First-principles data

[PBEsol+U+V (U and V by linear response)] Sc2V4O9 (P-3c1), element: V: PBEsol+U+V band gap = 3.49 eV